DFT results

double perovskite Ba2TmNbO6, vacancy on the barium sublattice (VBa), in the growth that favours it most | r2SCAN with HSE06 band edges (remark: further charges may be stable) | defect formation energy at the valence band maximum (q = +2): 3.19 eV | defect formation energy at the valence band maximum (q = 0): 3.96 eV | defect formation energy at the valence band maximum (q = -1): 4.44 eV | defect formation energy at the valence band maximum (q = -2): 5.08 eV
α-Sn in Fd-3m | optB86b-vdW (remark: the same as without the splitting, since it has no polar mode) | ω_max(Γ) with LO-TO splitting: 177 cm^-1; vs experiment: zone-centre LO phonon = 197 cm⁻¹ (α-Sn, diamond structure, degenerate with TO)
TlBiSe2 in R-3m | r2SCAN+rVV10 | EFG V_zz (Tl): -5.82 ×10²¹ V/m² | quadrupole asymmetry parameter for thallium: 0.00 | EFG V_zz (Bi): 0.112 ×10²¹ V/m² | quadrupole asymmetry parameter for bismuth: 0.00 | Bi quadrupolar coupling magnitude: 1.15 MHz | highest-frequency Bi NQR line: 0.191 MHz
YNiIrGe2 in P4/nmm | r²SCAN | avg. Bader vol. (Y): 14.9 Å3 | avg. Bader vol. (Ni): 14.8 Å3 | avg. Bader vol. (Ir): 20.4 Å3 | avg. Bader vol. (Ge): 16.2 Å3